Simulation summary

According to PBE+D3(BJ), ordered In0.5Al0.5N in P3m1 has a volume of the conventional unit cell (4 atoms) of 52.26 Å³.

At the r2SCAN+rVV10 level, TlC4Cl in P1 shows a volume of the conventional unit cell (Z = 3) of 310.0 Å³.

According to DFT (r2SCAN), Na4CaMgPd4 in Cmmm has a volume of the conventional unit cell of 432.8 Å³, a number of formula units Z of 2 and a volume per atom of 21.64 Å³.

According to DFT (r2SCAN), TaVN2 in P-6 has a volume of the conventional unit cell (Z = 3) of 123.8 Å³.

At the DFT (r2SCAN) level, VReO6 in Pm shows a volume of the conventional unit cell of 103.6 Å³, a number of formula units Z of 1 and a volume per atom of 12.95 Å³.

According to DFT-PBEsol, V3Mn3Si2 in Pm has a volume of the conventional unit cell of 91.31 Å³ and a number of atoms in the cell of 8.

At the DFT (r2SCAN) level, LaMnSiSb in I4/mmm shows a volume of the conventional unit cell of 383.4 Å³, a number of formula units Z of 4 and a volume per atom of 23.96 Å³.

According to DFT-PBEsol, Ti2Al5Ag in Amm2 has a volume of the conventional unit cell of 250.2 Å³ and a number of formula units Z of 2.

At the DFT-PBEsol level, NbNi4Al in F-43m shows a volume of the conventional unit cell (Z = 4) of 289.9 Å³.

According to BEEF-vdW, CuO in P42/mmc has a volume of the conventional unit cell of 45.95 Å³ and a number of atoms in the cell of 4.

According to SevenNet-0 (machine-learned potential), ScHf5 in P-62m has a volume of the conventional unit cell of 135.9 Å³ and a number of formula units Z of 1.

At the PET-OMat-S (machine-learned potential) level, LaCu3 in R-3m shows a volume of the conventional unit cell (hexagonal axes) of 225.4 Å³ and a number of atoms in the cell of 12.

At the DFT (r2SCAN) level, Pd17In4Se4 in I4/m shows a volume of the conventional unit cell of 839.0 Å³ and a number of formula units Z of 2.

At the DFT-PBEsol level, Ti2Pt2Pd in P4/mbm shows a volume of the conventional unit cell of 156.5 Å³ and a number of atoms in the cell of 10.

According to DFT-PBE, YScO3 in Pm-3m has a volume of the conventional unit cell (Z = 1) of 64.42 Å³.

At the PBE+D3(BJ) level, CuSnO2 in P4mm shows a volume of the conventional unit cell (Z = 1) of 62.22 Å³.

According to DFT-PBEsol, Pt3Zn2Sb in P-3m1 has a volume of the conventional unit cell (6 atoms) of 95.87 Å³.

At the DFT-PBEsol level, V2H in I41/amd shows a volume of the conventional unit cell (Z = 8) of 223.6 Å³.

At the DFT (r2SCAN) level, Pb5SSe2Te2 in I4mm shows a volume of the conventional unit cell of 631.7 Å³ and a number of atoms in the cell of 20.

According to r2SCAN+rVV10, La4O4S3 in Amm2 has a volume of the conventional unit cell of 436.3 Å³, a number of formula units Z of 2 and a volume per atom of 19.83 Å³.

At the SevenNet-l3i5 (machine-learned potential) level, Sr2MnO2Cl2 in I4/mmm shows a volume of the conventional unit cell (Z = 2) of 270.4 Å³.

According to r2SCAN+rVV10, L12 MnPt3 has a volume of the conventional unit cell of 59.37 Å³ and a number of formula units Z of 1.

According to MACE-MPA-0 (machine-learned potential), Ga2Sc3N5 in R3m has a volume of the conventional unit cell (hexagonal axes) of 406.2 Å³ and a number of formula units Z of 3.

According to AM05, K2AuBi in Cmcm has a volume of the conventional unit cell (Z = 4) of 569.8 Å³.